DFT results

## LaPdTl [P-62m, no. 189]
r²SCAN results
cell volume (9 atoms): 221.4 Å³

## calcium zinc oxysulfide [P3m1, no. 156]
HSE results
unit cell volume (4 atoms): 69.71 Å³

## Be4CdTe5 [I-4m2, no. 119]
LDA results
unit cell volume (20 atoms): 473.8 Å³

## CdNb2O6 [C2/m]
r²SCAN results
cell volume: 241.3 Å³
number of formula units Z: 2
volume per atom: 13.40 Å³

## La2MnFeO6 [P21/c]
PBE+U results
conventional cell volume: 251.8 Å³
number of atoms in the cell: 20

## Gd3MnAlS7 [P63]
r²SCAN results
unit-cell volume: 508.1 Å³
number of formula units Z: 2

## CaAu3Si [P4/nmm, no. 129]
r²SCAN results
volume of the conventional unit cell (Z = 2): 203.8 Å³
volume per atom: 20.38 Å³

## NaGeP [R3m, no. 160]
GGA-PBEsol results
cell volume V (hexagonal axes): 192.9 Å³
number of atoms in the cell: 9